Bi2Sb4S4Te5, freestanding sheet / DFT-HSE06 / E_vac − E_VBM 5.42 eV
Ra2P2S6 (P-3m1), (0001) surface / r²SCAN+rVV10 / E_vac − E_VBM 5.55 eV